First-principles data

formula & space group & method & remark & result \\
\hline
alpha-PbO2-type SnO2 & Pbcn & r²SCANh & - & total magnetic moment per formula unit 0.00 μB \\
PtMnS4 & P2/m & HSE12s & not the ground state & magnetic moment 3.0 μB per formula unit \\
NiB8 & P-1 & r2SCAN & - & magnetic moment 0.00 μB per formula unit \\
Rb3Ce2AcSe6 & C2/m & r²SCAN+rVV10 & - & magnetic moment per formula unit 0.00 μB \\
Ge2SeS & Pmc21 & r²SCAN+rVV10 & - & total magnetic moment 0.00 μB/formula unit \\
Sc4Hf2Zr & Immm & r2SCAN & - & net magnetic moment 1.03 μB/formula unit \\
YInSe3 & R3m & r²SCAN+rVV10 & - & net magnetisation 0.00 μB per formula unit \\
CaYNi & C2/m & r2SCAN & - & net magnetic moment 0.25 μB per formula unit \\
Ag2SrGeSe4 & I222 & r2SCAN & - & total magnetic moment per formula unit 0.00 μB \\
V3AsN & Cmcm & r2SCAN & - & net moment 0.00 μB/formula unit \\
MnBiO & R-3m & PBEsol & another spin order may be lower & total spin moment 3.88 μB/formula unit \\
Ta2CrTe6 & C2/m & optB86b-vdW & other calculations of this phase find no net moment & magnetic moment per formula unit 2.81 μB \\
alpha-sodium aluminum hexahydride & - & r2SCAN & - & magnetic moment 0.00 μB per formula unit \\
KSc5Ir4Au2 & P4/mmm & PBEsol & - & net magnetisation 0.00 μB per formula unit \\
gadolinium oxyfluoride (GdOF) & P4/nmm & TASK & other calculations of this phase find no net moment & net magnetic moment 7.00 μB per formula unit \\
MgNiP2O7 & P1 & r²SCAN+U & the magnetic order is undecided & net magnetic moment 0.67 μB/formula unit \\
Mn5FeSn2 & Amm2 & LDA (VWN) & another spin order may be lower & total spin moment 17.71 μB/formula unit \\
Sr3Y2P4 & Immm & r2SCAN & - & magnetic moment per formula unit 0.00 μB \\
Zr2P & P-62m & r2SCAN & - & total magnetic moment 0.00 μB/formula unit \\
alpha-iron(III) fluoride & - & PBE & not the ground state & magnetic moment 5.00 μB/formula unit \\
ZrVI6 & P-31m & LDA & not the ground state & magnetic moment per formula unit 2.70 μB \\
barium uranate(IV) (BaUO3) & Imma & r2SCAN & - & total magnetic moment per formula unit 2.0 μB \\
manganese gallium nitride (Mn3GaN) & Pm-3m & AM05 & - & net moment 8.55 μB/formula unit \\
Sr4IrO7 & P-421m & r2SCAN & - & net moment per formula unit 0.00 μB \\